{"compound": "tetragonal Ta2VIr", "space_group": "P42/mmc, no. 131", "method": "r²SCAN", "states at Fermi level with spin-orbit coupling [per eV per atom]": 0.44, "cohesive energy with spin-orbit coupling [eV/atom]": 7.00}
{"compound": "hexagonal Sc3Hf3FeAs2", "space_group": "P-62m, no. 189", "method": "r²SCAN", "states at Fermi level with spin-orbit coupling [per eV per atom]": 0.60}
{"compound": "orthorhombic Hf2TiNi3", "space_group": "Pmmn, no. 59", "method": "r²SCAN", "states at Fermi level with spin-orbit coupling [per eV per atom]": 0.63, "cohesive energy with spin-orbit coupling [eV/atom]": 5.52}
{"compound": "tetragonal Hf2AuSi2", "space_group": "P4/mbm, no. 127", "method": "r²SCAN", "states at Fermi level with spin-orbit coupling [per eV per atom]": 0.38}
{"compound": "cubic Zr6Pt16Al7", "space_group": "Fm-3m, no. 225", "method": "r²SCAN", "states at Fermi level with spin-orbit coupling [per eV per atom]": 0.46, "cohesive energy with spin-orbit coupling [eV/atom]": 6.01}
{"compound": "orthorhombic Ni5Pt6P", "space_group": "Immm, no. 71", "method": "r²SCAN", "states at Fermi level with spin-orbit coupling [per eV per atom]": 0.76, "cohesive energy with spin-orbit coupling [eV/atom]": 4.89}
{"compound": "monoclinic Li2PbIrCl8", "space_group": "P2/m, no. 10", "method": "r²SCAN", "states at Fermi level with spin-orbit coupling [per eV per atom]": 0.35}
{"compound": "orthorhombic WMnCo", "space_group": "Imma, no. 74", "method": "r²SCAN", "states at Fermi level with spin-orbit coupling [per eV per atom]": 0.56, "cohesive energy with spin-orbit coupling [eV/atom]": 5.08}
{"compound": "tetragonal Fe4Ni15Ir", "space_group": "P4/mmm, no. 123", "method": "r²SCAN", "states at Fermi level with spin-orbit coupling [per eV per atom]": 0.78, "cohesive energy with spin-orbit coupling [eV/atom]": 4.76}
{"compound": "tetragonal Y2RuPt3Al4", "space_group": "P-4m2, no. 115", "method": "r²SCAN", "states at Fermi level with spin-orbit coupling [per eV per atom]": 0.46, "cohesive energy with spin-orbit coupling [eV/atom]": 5.49}
{"compound": "tetragonal Ca4InSb", "space_group": "P4/mmm, no. 123", "method": "r²SCAN", "states at Fermi level with spin-orbit coupling [per eV per atom]": 0.12}
{"compound": "orthorhombic Co5IrGa6", "space_group": "Cmmm, no. 65", "method": "r²SCAN", "states at Fermi level with spin-orbit coupling [per eV per atom]": 0.28}
{"compound": "CaTa2Ru3", "space_group": "P4/mmm", "method": "r²SCAN", "states at Fermi level with spin-orbit coupling [per eV per atom]": 0.27, "cohesive energy with spin-orbit coupling [eV/atom]": 6.25}
{"compound": "orthorhombic YPt2Si", "space_group": "Cmcm, no. 63", "method": "r²SCAN", "states at Fermi level with spin-orbit coupling [per eV per atom]": 0.28, "cohesive energy with spin-orbit coupling [eV/atom]": 5.96}
{"compound": "Cu3Au4Ga", "space_group": "Pmma", "method": "r²SCAN", "states at Fermi level with spin-orbit coupling [per eV per atom]": 0.28}
{"compound": "orthorhombic SrSb2Te4", "space_group": "Cmcm, no. 63", "method": "r²SCAN+rVV10", "states at Fermi level with spin-orbit coupling [per eV per atom]": 0.003}